Calculated properties

[PET-OMat-S (machine-learned potential)] Al4BAs5 (R3m): unit cell volume (hexagonal axes, 30 atoms) = 650.9 Å³, volume per atom = 21.70 Å³
[DFT (PBE)] GaSb (Pmmn): unit cell volume = 96.84 Å³, number of formula units Z = 2
[hybrid DFT (HSE06)] W2TaNbSi2 (Fmm2): unit cell volume (24 atoms) = 363.1 Å³
[DFT (r2SCAN)] Ni3Hg2S2 (R-3m): unit cell volume (hexagonal axes, 21 atoms) = 348.4 Å³
[DFT (PBEsol)] CuVBr2F (P2/m): unit cell volume (5 atoms) = 95.34 Å³
[revPBE] α-W: unit cell volume (2 atoms) = 32.56 Å³, volume per atom = 16.28 Å³
[DFT (r2SCAN)] Ga4AlAs5 (R3m): unit cell volume (hexagonal axes) = 683.3 Å³, number of formula units Z = 3
[PET-MAD-S 1.6 (machine-learned potential)] WTiGe2 (P4mm): unit cell volume (Z = 1) = 62.12 Å³
[MACE-MPA-0 (machine-learned potential)] Al2ZnSiO6 (I4/m): unit cell volume = 212.6 Å³, number of atoms in the cell = 20, volume per atom = 10.63 Å³
[DFT (r2SCAN)] VMg2N3 (Cmc2_1): unit cell volume = 287.8 Å³, number of atoms in the cell = 24
[SevenNet-l3i5 (machine-learned potential)] CuWTi (I4mm) (remark: doubtful: it relaxed to a cell whose proportions differ from the given one's by over 8%): unit cell volume (6 atoms) = 88.90 Å³, volume per atom = 14.82 Å³
[DFT (PBEsol)] ZrCuSi2 (P4/nmm): unit cell volume = 121.2 Å³, number of formula units Z = 2